With HSE06+D3, we obtain for tetragonal CFN in P4/nmm a computed Eg (direct) of 7.305 eV.
With r2SCANh, we obtain for rhombohedral MgZn6O7 (magnesium zinc oxide) in R3m a computed Eg (direct) of 2.230 eV.
Calculations on monoclinic KAgHgS2 (potassium silver mercury sulfide) in C2/m (-3% biaxial strain in the (010) plane) with HLE16 yield a computed Eg (direct) of 1.464 eV.
With evGW@r2SCAN, we obtain for trigonal InSbSSe2 in P3m1 a computed Eg (direct) of 0.971 eV.
With HSE06+D3, we obtain for triclinic C18H4Cl4P4S4 in P-1 (remark: doubtful: the cells may differ in a second way, such as a distortion that only some of them made, so their differences needn't come from the stated change) a computed Eg (direct) of 1.589 eV.
With DFT-HSE06, we obtain for monoclinic CaHfGeO5 in C2/c (+3% biaxial strain in the (001) plane, other dimensions held) a computed Eg (direct) of 5.378 eV.
Calculations on KCuCl2 in R-3m (+2% biaxial strain in the (0001) plane, other dimensions held) with rSCAN yield a computed Eg (direct) of 3.502 eV.
With DFT-HSE06, we obtain for trigonal BaV2PdO8 (barium vanadium palladium oxide) in P-3 (-1% biaxial strain in the (11-20) plane) a computed Eg (direct) of 3.444 eV.